rutile germanium dioxide, vacancy–vacancy defect pair (V<sub>O</sub>–V<sub>O</sub>)
functional: DFT-r2SCAN
remark: v_O–v_O(+4) may not be converged
E<sub>b</sub> for (V<sub>O</sub>–V<sub>O</sub>)<sup>+4</sup> from V<sub>O</sub><sup>+2</sup> + V<sub>O</sub><sup>+2</sup> (energy released on pairing): -0.65 eV

La<sub>3</sub>Ni<sub>2</sub>In<sub>4</sub> in C2/m
functional: DFT-r2SCAN
imaginary dielectric function ε<sub>2</sub> (interband only) at 0.5 eV: 49
imaginary dielectric function ε<sub>2</sub> (interband only) at 0.75 eV: 40
imaginary dielectric function ε<sub>2</sub> (interband only) at 1 eV: 36
imaginary dielectric function ε<sub>2</sub> (interband only) at 1.25 eV: 27
imaginary dielectric function ε<sub>2</sub> (interband only) at 1.5 eV: 23
imaginary dielectric function ε<sub>2</sub> (interband only) at 2 eV: 22

PbEu2S3 in P-3m1
functional: r2SCAN+rVV10
DOS(E<sub>F</sub>): 0.10 per eV per atom

ordered AlTlS<sub>0.5</sub>Se<sub>1.5</sub> in P3m1, (0001) in-plane biaxial strain of -3%
functional: optPBE-vdW
energy difference ΔE with respect to the unstrained lattice: 15.87 meV atom⁻¹
mean biaxial stress (tension positive): -3.700 GPa

PuRuF<sub>6</sub> in P-1
functional: DFT-r2SCAN
[1−1−1]-direction electron mass: 4.9 mₑ

ordered GeSe<sub>0.75</sub>S<sub>0.25</sub> in Pm
functional: r2SCAN+rVV10
incompressibility: 29 GPa

C6H13CdNO9 in P21
functional: r2SCAN+rVV10
m<sub>e</sub>* (8° from a*): 0.85 mₑ
b-axis electron effective mass: 0.87 mₑ
electron mass 8° off the c-axis: 1.9 mₑ

Li<sub>4</sub>Ba<sub>3</sub>Si<sub>2</sub>N<sub>6</sub> in C2/m
functional: r2SCAN+rVV10
volume: 13.3 Å³ per atom

ordered Sn<sub>0.375</sub>Si<sub>0.625</sub> in P-43m
functional: vdW-DF-cx
remark: without LO-TO splitting
highest phonon wavenumber at q = 0 (without LO–TO splitting): 420 1/cm

ZnSc<sub>2</sub>ZrN<sub>4</sub> in I-4
functional: PBEsol0
lowest zone-center optical phonon frequency (negative if imaginary): 170.7 1/cm

Sc<sub>6</sub>O in P-31m, 1 GPa
functional: optB88-vdW
volume: 20.2 Å³ per atom

Sr2Nb2O7 in Cmc21, -4.5% biaxial strain in the (001) plane, other dimensions held
functional: DFT-r2SCAN
effective mass of electrons: 1.19 mₑ

C<sub>5</sub>H<sub>15</sub>NO<sub>6</sub>P<sub>2</sub> in P-1
functional: r2SCAN+rVV10
heat of formation: -0.77 eV/atom

YRh<sub>3</sub>Cu<sub>2</sub> in P6/mmm
functional: DFT-r2SCAN
R(450 nm): 62 %
R(550 nm): 68 %
R(633 nm): 68 %
R(650 nm): 68 %

Ti<sub>4</sub>Sn<sub>2</sub>CN in P-3m1
functional: DFT-r2SCAN
real relative permittivity (n² − k²) at 633 nm: 4.1
imaginary part of the dielectric function at 633 nm: 19

Zn<sub>2</sub>ZrF<sub>8</sub> in C2/m
functional: DFT-r2SCAN
DOS effective mass m<sub>d</sub>* of the conduction band: 0.91 mₑ
conduction-band effective DOS at 300 K: 2.2e+19 cm⁻³
energy offset of the second conduction band from the first: 0.72 eV
valence-band hole effective mass: 3.9 mₑ
m<sub>dh</sub>*: 14 mₑ
effective density of states for holes at T = 300 K: 1.2e+21 cm⁻³

Ag2HgS3SeSn in Cm, #8
functional: r2SCAN+rVV10
stiffness coefficient c<sub>44</sub>: 18.4 GPa
stiffness coefficient c<sub>55</sub>: 15.6 GPa
stiffness coefficient c<sub>66</sub>: 6.0 GPa
stiffness coefficient c<sub>15</sub>: 1.5 GPa
stiffness coefficient c<sub>25</sub>: 2.5 GPa
stiffness coefficient c<sub>35</sub>: 2.2 GPa

HfMoFe4Ga2 in P4/mmm, double counting: fixed, bands: pbesol, kelvin: 600
functional: PBEsol+DMFT at 600 K with a fixed double counting
proportion of states on the magnetic ions at the poorer edge of the DMFT band gap, defined as 0 if the gap is absent or set by a broad band: 0.00 %

Mg2HgS3 in Fdd2, S on Hg's site
functional: DFT-HSE06
remark: further charges may be stable
(+1/+2) defect level above the top of the valence band: 0.28 eV
(+1/+2) defect level below the bottom of the conduction band: 2.46 eV
(0/+1) defect level above the top of the valence band: 0.98 eV
(0/+1) defect level below the bottom of the conduction band: 1.77 eV
(-2/0) defect level above the top of the valence band: 2.02 eV
(-2/0) defect level below the bottom of the conduction band: 0.73 eV

C<sub>8</sub>N<sub>2</sub>F<sub>4</sub> in P2<sub>1</sub>2<sub>1</sub>2<sub>1</sub>
functional: r2SCAN+rVV10 shifted to the HSE06 gap
threshold energy for direct absorption of 1 per micrometer: 4.21 eV
theoretical absorption onset relative to the band gap: 0.00 eV
threshold energy for direct absorption of 10 per micrometer: 4.23 eV
α at 589 nm (direct transitions only): 0.00 per μm
ideal solar cell efficiency for a 0.5 μm thick absorber with direct absorption only: 0.0 %

aluminum(111) bonded to lanthanum gallate (120)
functional: r2SCAN+rVV10 with HSE06 band edges
φ<sub>Bn</sub>: 2.15 eV

CoInF5 in C2/c
functional: r2SCAN+U
volume: 13.6 Å³ per atom

HfNi<sub>5</sub>P<sub>4</sub> in Immm
functional: DFT-r2SCAN
minimum Ni–P interatomic distance: 2.19 Å
minimum Hf–P interatomic distance: 2.65 Å

cubic Y2O3 in Ia-3, Ca on Y's site
functional: DFT-HSE06
(-1/0) defect level above the top of the valence band: 0.60 eV
(-1/0) defect level below the bottom of the conduction band: 5.06 eV

Sc2WC2 in C2/c
functional: DFT-r2SCAN
unscreened free-carrier plasma energy ħω_p: 3.10 eV
smallest principal Drude plasma energy ħω_p: 2.81 eV
lowest plasmon energy: 16.81 eV
solar-weighted absorptance of an optically thick sample: 52 %
visible transmittance T<sub>vis</sub> at a film thickness of 10 nm: 44 %
hyperbolic window width: 0.00 eV

β-Ca<sub>3</sub>Al<sub>2</sub>N<sub>4</sub>, interstitial N
functional: r2SCAN with HSE06 band edges
unpaired electron count at charge +2: 1
unpaired electron count at charge 0: 1
unpaired electron count at charge -1: 0.00

Bi2Ti2O7 in I-42d
functional: a learned potential, on a structure that the potential relaxed and DFT didn't
MLIP-relaxed volume (no DFT relaxation): 12.66 Å³ per atom
E<sub>f</sub> (MLIP energy and geometry, not DFT-relaxed): -2.330 eV/atom
energy relative to competing phases from a machine-learning potential, on a geometry optimized with the potential but not with DFT: 29 meV atom⁻¹

VIr4Si5 in P3m1
functional: HSE12s+SOC
theoretical E<sub>gap</sub>: 0.00 eV

Y<sub>2</sub>PtZn<sub>5</sub> in Cmcm
functional: DFT-r2SCAN
R(450 nm): 51 %
R(550 nm): 68 %
R(633 nm): 74 %
R(650 nm): 75 %

CaAuSb in P6<sub>3</sub>mc, uniaxially strained by -2.4% along [1-100]
functional: DFT-PBEsol
mean density of states in a window of roughly ±0.2 eV centred on E<sub>F</sub>: 0.062 states/eV per atom
energy difference ΔE with respect to the unstrained lattice: 4.005 meV atom⁻¹
longitudinal stress in uniaxial tension (+) or compression (−): -2.269 GPa

NaYSeTe in I212121, +1.6% biaxial strain in the (001) plane, other dimensions held
functional: DFT-r2SCAN
lowest zone-center optical phonon frequency (negative if imaginary): 57.70 1/cm
⟨ε<sub>∞</sub>⟩: 4.917
direction-averaged n(0): 2.217

monoclinic calcium titanium silicate (100) on hexagonal potassium phosphide (10-11)
functional: r2SCAN+rVV10 with HSE06 band edges
E<sub>v</sub>(CaTiSiO<sub>5</sub>) - E<sub>v</sub>(K<sub>3</sub>P): -3.80 eV
E<sub>c</sub>(CaTiSiO<sub>5</sub>) - E<sub>c</sub>(K<sub>3</sub>P): 0.07 eV